Simulation summary

compound, symmetry, theory, result
Fe11Si5, Pm-3m, r2SCAN+DMFT at 600 K with a fixed double counting, "relative change in resistivity for a tenfold reduction in the assumed scattering rate 5 %; S²σ (paramagnetic, DMFT, T = 600 K) 2.3 μW/(cm K²); κe(600 K) from paramagnetic DMFT 6.4 W m-1 K-1"
Co2FeAl, Fm-3m, r2SCAN+DMFT at 600 K with a fixed double counting, "relative change in resistivity for a tenfold reduction in the assumed scattering rate 6 %; S²σ (paramagnetic, DMFT, T = 600 K) 2.8 μW/(cm K²); κe(600 K) from paramagnetic DMFT 8.8 W m-1 K-1"
orthorhombic Fe3B, -, r2SCAN+DMFT at 600 K with a fixed double counting, relative change in resistivity for a tenfold reduction in the assumed scattering rate 6 %; κe(600 K) from paramagnetic DMFT 14.6 W m-1 K-1